Calculated properties

Au₂GeSe₃ (space group No. 44) | LDA | unit-cell volume: 290.9 Å³ | number of formula units Z: 2
AgBeLiS₂ (space group No. 119) | SevenNet-0 (machine-learned potential) | unit-cell volume (10 atoms): 156.1 Å³
AgAu₄In₂Sn (space group No. 25) | PBEsol | unit-cell volume: 159.8 Å³ | number of formula units Z: 1
AlBa₃LaO₈Ti (space group No. 7) | r²SCAN | unit-cell volume (Z = 2): 461.7 Å³
CHf₄N₅Nb₂ (space group No. 164) | PW91 | unit-cell volume: 139.3 Å³ | number of atoms in the cell: 12
Ag₂Bi₅Ca₅ (space group No. 12) | r²SCAN+rVV10 | unit-cell volume: 699.8 Å³ | number of formula units Z: 2
LaO₂ (space group No. 71) | optB88-vdW | unit-cell volume: 201.2 Å³ | number of atoms in the cell: 12 | volume per atom: 16.77 Å³
AgAl₃Cu₂Y₃ (space group No. 174) | r²SCAN | unit-cell volume: 177.9 Å³ | number of formula units Z: 1
AgHgY₂ (space group No. 225) | r²SCAN | unit-cell volume: 393.8 Å³ | number of formula units Z: 4 | volume per atom: 24.61 Å³
beta-InSe | r²SCAN+D3(BJ)-ATM+SOC | unit-cell volume: 238.7 Å³ | number of formula units Z: 4
O₃SiSn (space group No. 13) | PBEsol | unit-cell volume (60 atoms): 881.4 Å³ | volume per atom: 14.69 Å³
NiO₅PSb (space group No. 14) | r²SCAN+U+rVV10 | unit-cell volume (Z = 4): 397.8 Å³
CsNa2VSe4 (space group I-42m) | HSE06 | unit-cell volume (16 atoms): 516.0 Å³
AuCrZr₂ (space group No. 225) | MS-B86bl (remark: doubtful: a missing or small moment may come from starting with too little spin, or none) | unit-cell volume (16 atoms): 291.7 Å³
Ca2Pd2Sb (space group C2/c) | r²SCAN | unit-cell volume: 450.0 Å³ | number of formula units Z: 4
AgAlCdTe₃ (space group No. 122) | r²SCAN | unit-cell volume (Z = 8): 1545 Å³